diamond cubic Si (space group Fd-3m), Se on Si's site next to interstitial Si by HSE06 (remark: Se_Si–Si_i(0) has rearranged away from the named sites) → E$_{bind}$ (Fermi energy at the valence band edge, positive means attraction) 0.49 eV, E$_{bind}$ (Fermi energy at mid-gap, positive means attraction) 2.74 eV, E$_{bind}$ (Fermi energy at the conduction band edge, positive means attraction) 3.19 eV, E$_{bind}$ (neutral pair from neutral constituents, positive means attraction) 3.24 eV
Zr3Sn (space group Pmmn) by r2SCAN → formation enthalpy -0.4 eV per atom
DySnGe (space group Cmcm, orthorhombic) by r2SCAN (remark: without LO-TO splitting) → highest phonon wavenumber at q = 0 (without LO–TO splitting) 202 cm⁻¹
ScMoO$_{2}$ (space group P$\bar{1}$, triclinic), nonmagnetic calculation by r2SCAN → formation enthalpy -2.6 eV per atom
MgZnO$_{2}$ (space group Pmc2$_{1}$, orthorhombic), native O interstitial (O$_\text{i}$), growth conditions most conducive to defect formation by r2SCAN with HSE06 band edges (remark: further charges may be stable) → defect formation energy of the +1 charge state for E$_{F}$ at the valence band edge 1.76 eV, defect formation energy of the 0 charge state for E$_{F}$ at the valence band edge 2.47 eV, defect formation energy of the -2 charge state for E$_{F}$ at the valence band edge 8.53 eV
CoIn2O4 (space group Fd-3m) by r2SCAN+U → cobalt phonon band centre 192 cm⁻¹, indium phonon band centre 179 cm⁻¹, oxygen phonon band centre 426 cm⁻¹
Cd$_{5}$Al$_{6}$O$_{14}$ (space group Cmc2$_{1}$, orthorhombic) by HSE06 → computed band gap 3.5 eV
Na4Mn3PaSe8 (space group R-3m) by r2SCAN → magnetic moment per atom 0.9 Bohr magnetons per atom
C$_{36}$H$_{30}$I$_{2}$P$_{2}$Pd (space group P$\bar{1}$, triclinic) by r2SCAN+rVV10 → Pd 4d orbital occupancy per atom 9.2, occupied Pd 4d band center relative to the valence band maximum -2.08 eV, C 2p orbital occupancy per atom 3.1, P 3p orbital occupancy per atom 2.8, H 1s orbital occupancy per atom 0.7, occupied H 1s band center relative to the valence band maximum -6.00 eV
W$_{2}$Ta$_{3}$ (space group C2/m, monoclinic) by rVV10 → electronic DOS in a window of about ±0.2 eV centered on the Fermi energy 0.837 states/eV per atom
L12 Pt$_{3}$In, Ta on the In site (Ta$_\text{In}$), 1 of 8 replaced by PBEsol → electronic DOS in a window of about ±0.4 eV centered on the Fermi energy 0.603 states/eV per atom
C$_{11}$H$_{18}$N$_{4}$O$_{5}$SZn (space group P$\bar{1}$, triclinic) by r2SCAN+rVV10 → effective mass of electrons 3.10 m_0
baddeleyite-type TaNO, (010) plane strained biaxially by -0.8% by PBE0+SOC → computed band gap 3.8 eV; vs expt.: unstrained TaNO (P21/c): band gap 2.5 eV
YPSe$_{2}$S$_{2}$ (space group P$\bar{1}$, triclinic), T/K = 300 by r2SCAN+rVV10 → median v$_{g}$ of heat-carrying phonons along the κ$_{max}$ direction 1.7 km s⁻¹, τ$_{median}$ of heat carriers along the axis of largest κ 14 ps
LaAg$_{6}$Si$_{2}$ (space group P4/mmm, tetragonal) by r2SCAN → average volume of lanthanum atoms by Bader partitioning 21.7 Å3, average volume of silver atoms by Bader partitioning 18.3 Å3, average volume of silicon atoms by Bader partitioning 18.4 Å3
scheelite-type BaMoO4 (space group I41/a) by PBEsol → lowest ω$_{opt}$(Γ) (< 0 if imaginary) 74.81 cm⁻¹, isotropic average of the lattice thermal conductivity tensor at 300 K 2.294 W/m-K, 300 K lattice thermal conductivity (LTC) transverse to the c axis 2.415 W/m-K, c-axis lattice thermal conductivity at 300 K 2.053 W/m-K, isotropic average of the lattice thermal conductivity tensor at 300 K in the absence of isotopic disorder 2.309 W/m-K
trirutile NiTa$_{2}$O$_{6}$ by rMGGAC → computed band gap 2.9 eV
LaIn$_{2}$ (space group Fd$\bar{3}$m, cubic) by r2SCAN → V$_{zz}$(La) 0.00 ×10²¹ V/m², V$_{zz}$(In) 9.62 ×10²¹ V/m², asymmetry parameter η of the In EFG tensor 0.00, In NQCC (absolute value) 180 MHz, highest-frequency In NQR line 29.9 MHz
RuTe2 (space group Pa-3), Ru vacancy by r2SCAN with HSE06 band edges (remark: further charges may be stable) → ZPL position for hole capture by a center of charge +1 0.48 eV, relaxation energy for hole capture in charge state +1 0.12 eV, average phonon energy for hole capture in charge state +1 18 meV, lower-bound Huang-Rhys factor for capture of a hole by the defect with charge +1 6.5, classical activation energy for non-radiative capture of a hole by the defect with charge +1 0.27 eV, photoluminescence peak energy for radiative recombination of a valence-band hole with the defect in charge state +1 0.36 eV
TiAgF$_{6}$ (space group P$\bar{1}$, triclinic), +1.5% biaxial strain parallel to (001), zero out-of-plane strain by HSE06 → largest on-site spin moment 0.713 Bohr magnetons
Pb$_{2}$Mn$_{3}$(HPO$_{4}$)$_{2}$(PO$_{4}$)$_{2}$ (space group P2$_{1}$/c, monoclinic) by r2SCAN+U → bulk modulus 60 GPa
KLaSi$_{2}$O$_{6}$ (space group Fm$\bar{3}$m, cubic) by MACE-MPA-0 (machine-learned potential) → lowest ω$_{opt}$(Γ) (< 0 if imaginary) 181.4 cm⁻¹
InTiVCl6 (space group C2/c) by r2SCAN+U+rVV10 → average volume per atom 27 Å^3/atom
SrAu4Ga8Si (space group P4mm) by r2SCAN → V$_{zz}$(Sr) 4.42 ×10²¹ V/m², asymmetry parameter η of the Sr EFG tensor 0.00, Sr NQCC (absolute value) 32.6 MHz, highest-frequency Sr NQR line 5.43 MHz, V$_{zz}$(Si) -1.93 ×10²¹ V/m², asymmetry parameter η of the Si EFG tensor 0.00
Ca3V2O8 (space group C2/m) by r2SCAN → distance to the convex hull 0.0 meV/atom, cohesion energy 6.02 eV per atom, ρ$_{calc}$ 3.46 g/cm3; vs expt.: Ca3V2O8 (II, trigonal, R3c): density 3.172 g/cm³
CuPS (space group Pna2$_{1}$, orthorhombic) by HSE06 → computed band gap 1.3 eV
Al$_{2}$BP$_{3}$ (space group I$\bar{4}$m2, tetragonal), strained +4.5% in shear between [001] and [110] by PBEsol (remark: without LO-TO splitting) → highest phonon wavenumber at q = 0 (without LO–TO splitting) 643 cm⁻¹
Na$_{3}$Cd$_{2}$CoO$_{6}$ (space group C2/m, monoclinic) by r2SCAN+U → magnetic moment per atom 0.0 Bohr magnetons per atom
K$_{3}$Y$_{3}$RhO$_{8}$ (space group R$\bar{3}$m, rhombohedral) by r2SCAN → K 3p orbital occupancy per atom 5.9, occupied K 3p band center relative to the valence band maximum -13.15 eV, Y 4d orbital occupancy per atom 1.2, occupied Y 4d band center relative to the valence band maximum -3.13 eV, Rh 4d orbital occupancy per atom 7.0, occupied Rh 4d band center relative to the valence band maximum -3.07 eV
In$_{4}$Sn$_{4}$SbAs$_{3}$ (space group P$\bar{4}$3m, cubic) by AM05 (remark: doubtful) → electronic DOS in a window of about ±0.4 eV centered on the Fermi energy 0.339 states/eV per atom
CaCoSi$_{3}$ (space group I4mm, tetragonal) by r2SCAN → 3d-projected local density of states at the Fermi level per eV per calcium atom 0.21, 3d-projected local density of states at the Fermi level per eV per cobalt atom 0.61, 3p-projected local density of states at the Fermi level per eV per silicon atom 0.25
FeIr$_{5}$ (space group Cmmm, orthorhombic) by r2SCAN → shear modulus of elasticity 192 GPa, Young's modulus (Y) 482 GPa